First-principles data

Calculations on V2AlC MAX phase with EV93 yield a DOS near E_F (about ±0.2 eV) of 0.559 states/eV per atom.
With r2SCAN with HSE06 band edges, we obtain for Bi vacancy in Bi7Ta3O18 (space group P1) (site 1a at 0.9 0.7 0.41, in the growth that favours it most) a defect formation energy with E_F halfway between the VBM and CBM of 0.92 eV.
Calculations on the (100) surface of Y7Ni22 (space group Fm-3m) with r2SCAN yield a γ_surf of 1.84 J m-2.
Calculations on ordered Ba0.5Sr1.5Ge (space group Pmc21, #26) with HSE06+SOC yield an undoped electrical conductivity over relaxation time along the a axis at 300 K of 8.5e-05 ×10¹⁸ per Ω m s, an undoped electrical conductivity over relaxation time along the a axis at 600 K of 0.040 ×10¹⁸ per Ω m s, an undoped electrical conductivity over relaxation time along the a axis at 900 K of 0.41 ×10¹⁸ per Ω m s, an undoped conductivity σ along lattice vector b divided by scattering time τ at 300 K of 1.3e-05 ×10¹⁸ per Ω m s, an undoped conductivity σ along lattice vector b divided by scattering time τ at 600 K of 0.0074 ×10¹⁸ per Ω m s and an undoped conductivity σ along lattice vector b divided by scattering time τ at 900 K of 0.091 ×10¹⁸ per Ω m s.
Calculations on Ni_i in non-crystalline Hf0.1667Si0.1667O0.6667 with HSE06 (remark: this method failed its lab check; a learned potential made the glass) yield a standard deviation of the (+2/+1) trap level above E_V among sites of 0.40 eV and a standard deviation of the (+1/0) trap level above E_V among sites of 0.41 eV.
Calculations on Sm4Ge3S12 (space group R3c, #161) with r2SCAN yield a density-of-states mass of conduction electrons of 7.4 m_0, an effective DOS N_c (T = 300 K) of 5e+20 per cm³, an energy separation to the next conduction band of 0.00 eV, a hole effective mass of 1.8 m_0, a m_dh* of 3.2 m_0 and an effective density of states in the valence band at 300 K of 1.4e+20 per cm³.
Calculations on BaAgScTe3 (space group P21/m, #11) with r2SCAN+rVV10 yield a V_zz(Ag) of 0.95 ×10²¹ V/m², a (V_xx − V_yy)/V_zz at the Ag site of 0.15, a V_zz(Ba) of 3.13 ×10²¹ V/m², a (V_xx − V_yy)/V_zz at the Ba site of 0.53, an absolute value of eQV_zz/h at the barium nucleus of 17.9 MHz and a highest pure quadrupole resonance frequency of barium of 9.34 MHz.
Calculations on SrNiO3 (space group Pm-3m) with r2SCAN+U yield an ω_p of 3.52 eV, a Fermi-surface rms average of v_F of 3.31 ×10⁵ m/s, a figure of merit ρ_0λ of 14.8 ×10⁻¹⁶ Ω m² and a transport spin polarization of 100 %.
With r2SCAN+U+rVV10, we obtain for C12H14MnN4O14 (space group P-1, #2) an effective density of states in the valence band at 300 K of 8.8e+20 per cm³, a splitting between the top valence band and the next same-spin band of 0.24 eV and an energy separation between the spin-up and spin-down valence-band maxima of 1.56 eV.
Calculations on a (1 0 0)-oriented surface of BaPdInSn2 (space group I4mm, #107) (4.8 Å thick film) with r2SCAN yield a vacuum work function of 3.59 eV.
Calculations on Rb2Zn5Sb4 (space group Cmcm, #63) with r2SCAN+rVV10 yield a R(450 nm) of 50 %, a R(550 nm) of 43 %, a R(633 nm) of 44 % and a R(650 nm) of 44 %.
With r2SCAN+rVV10, we obtain for Ba8Bi4H2O (space group I4/mmm, #139) an energy spacing of the two uppermost valence bands of 0.00 eV.
Calculations on Ru3Ir7 (space group C2/m) with RPBE yield a RPBE-calculated nitrogen adsorption energy ΔE_N* of -0.46 eV.
Calculations on In3GaN4 (space group I-42m) (+1% biaxial strain in the (001) plane) with GFN1-xTB (tight binding) yield a volume of 16.2 Å³ per atom.
With r2SCAN, we obtain for CuAlSi2As4 (space group I-4, #82) (temperature: 300) a maximum directional lattice thermal conductivity at 300 K from the Boltzmann transport equation with r2SCAN of 32.26 W/m-K, a direction-averaged phonon thermal conductivity of the isotopically pure crystal at 300 K from the Boltzmann transport equation with r2SCAN of 31.50 W/m-K, a four-phonon contribution to the total scattering rate of heat-carrying phonons at 300 K (BTE, r2SCAN) of 11.5 %, a mean free path above which phonons carry half of the heat at 300 K (Boltzmann transport, r²SCAN) of 359.9 nm, a lattice thermal conductivity along the a axis at 300 K from the Boltzmann transport equation with r2SCAN of 32.26 W/m-K and a lattice thermal cond. κ_latt ∥ b (T = 300 K, r2SCAN, Boltzmann eq.) of 32.26 W/m-K.
With r2SCAN, we obtain for Nb2MnPd (space group P4/mmm, #123) an average atomic basin volume of niobium from Bader analysis of 15.9 Å³, an average atomic basin volume of manganese from Bader analysis of 14.6 Å³ and an average atomic basin volume of palladium from Bader analysis of 18.2 Å³.
Calculations on MnTi2O5 (space group C2/c, #15) (calculated at 300 K) with r2SCAN+U yield an upper cut-off frequency enclosing 50% of the integrated spectral thermal conductivity κ(ω) of 80 cm^-1 and an upper cut-off frequency enclosing 90% of the integrated spectral thermal conductivity κ(ω) of 247 cm^-1.
Calculations on Al3Os/amorphous HfO2 with r2SCAN (remark: a learned potential made the glass) yield a vacuum work function of the electrode cleaved from the insulator of 4.062 eV and an unrelaxed W_sep of 2.203 J m-2.
Calculations on Cu_i in wurtzite BeSe (under the most favorable growth conditions for the defect) with r2SCAN with HSE06 band edges yield a defect formation energy with E_F halfway between the VBM and CBM of 2.81 eV.
Calculations on NdRhIn (space group P-62m, #189) with r2SCAN yield a V_zz(In) of 2.83 ×10²¹ V/m², a (V_xx − V_yy)/V_zz at the In site of 0.39, an absolute value of eQV_zz/h at the indium nucleus of 52.9 MHz and a highest pure quadrupole resonance frequency of indium of 8.70 MHz.
Calculations on Pmmn Ag3Sn(001) on Pna21 BeSiN2(100) with r2SCAN+rVV10 (remark: this method failed a lab check: work of separation) yield a work of interfacial separation of 1.80 J m-2.
Calculations on SrCaSn4 (space group F-43m) with r2SCAN yield an average atomic basin volume of strontium from Bader analysis of 22.0 Å³, an average atomic basin volume of calcium from Bader analysis of 17.7 Å³ and an average atomic basin volume of tin from Bader analysis of 34.4 Å³.
Calculations on HfNiCuIn (space group F-43m, #216) with r2SCAN yield an unscreened intraband plasma energy of 3.88 eV, a lowest plasmon excitation energy of 13.66 eV, an onset of interband transitions of 0.40 eV, a −ε_1/ε_2 at 633 nm of 0.09, a solar absorptance at zero transmittance of 49 % and a luminous transmittance of a 10 nm thick film of 37 %.
With r2SCAN, we obtain for a (0 1 0)-oriented surface of LaAsS3 (space group Pna21, #33) (S termination above 2 S, from the bulk band edges) a VBM depth below vacuum of 5.80 eV.